Calculated properties

We ran r²SCAN+D4 on Bi17Se4 (R-3m, No. 166) and found that its shear modulus μ is 13 GPa and its E is 34 GPa.
When K4BeAs2 (R-3m, No. 166) is calculated with r²SCAN+rVV10, the √⟨u²⟩ per Cartesian component for K at 298 K is 0.179 Å, the √⟨u²⟩ per Cartesian component for Be at 298 K is 0.139 Å and the √⟨u²⟩ per Cartesian component for As at 298 K is 0.153 Å.
We ran r2SCAN on YCuSnS3 (Ama2) and found that its spontaneous electric polarisation (Ps) is 35.7 μC/cm², its upper bound on the polarization switching barrier is 22.5 meV per atom, its upper bound on the polar well depth is 22.5 meV per atom, its upper bound on the theoretical polarization switching field is 7.4 MV/cm and its nonpolar reference energy per atom above the polar state is 22.5 meV per atom.
When Ag3(NO3)2(SCN) (P-1, No. 2) is calculated with r2SCAN, the hole effective mass at 4° from [1−10] is 1.0 m_e, the hole effective mass at 10° from [10−1] is 2.9 m_e and the hole effective mass at 4° from [111] is 7.4 m_e.